First-principles data

formula	space group	method	result
AlGaLa2O6	C2/m	r2SCAN	volume of the unit cell 226.8 Å³; number of atoms in the cell 20
AgBeNaSe4Sn	I-4	r2SCAN	volume of the conventional unit cell 403.9 Å³; number of formula units Z 2
Co2Cs4O5Rb2	C2/m	PBE+U	conventional cell volume (26 atoms) 651.6 Å³
ScVC2	R-3m	PET-MAD-S 1.6 (machine-learned potential)	unit-cell volume (hexagonal axes, Z = 3) 125.9 Å³
ClO4PSc4	C2/m	PBE	cell volume 331.0 Å³; number of formula units Z 2
Mn2CoPdNi4	Pmmm	PBEsol	unit-cell volume (Z = 1) 90.40 Å³
CoNi2Pt	I-4m2	r2SCAN	cell volume V 95.68 Å³; number of formula units Z 2
Ho3O3Sb	C2/m	r2SCAN	conventional cell volume (28 atoms) 506.0 Å³